First-principles data

When MoCr2O6 (#136) is calculated with HSE06, the unit cell volume (Z = 2) is 184.0 Å³ and the volume per atom is 10.22 Å³. We ran GFN1-xTB (tight binding) on Ga2InScN4 (#82) and found that its unit cell volume is 188.5 Å³ and its number of formula units Z is 2. We ran MACE-MPA-0 (machine-learned potential) on Fe2MgB2 (#139) (remark: not the ground state) and found that its unit cell volume is 100.5 Å³, its number of formula units Z is 2 and its volume per atom is 10.05 Å³. We ran HSEsol on W12TaSc7O48 (#1) and found that its cell volume V (Z = 1) is 1238 Å³ and its volume per atom is 18.21 Å³. When NbVK2O6 (#123) is calculated with SevenNet-0 (machine-learned potential), the cell volume is 124.9 Å³ and the number of atoms in the cell is 10. When CoO (#20) is calculated with r2SCAN+U, the unit cell volume (Z = 12) is 232.8 Å³. When SrCaPtAl (R3m) is calculated with SevenNet-l3i5 (machine-learned potential), the conventional cell volume (hexagonal axes) is 387.4 Å³ and the number of atoms in the cell is 12. We ran MACE-MPA-0 (machine-learned potential) on CuHf4GeN2 (#187) and found that its unit cell volume is 121.6 Å³, its number of atoms in the cell is 8 and its volume per atom is 15.20 Å³.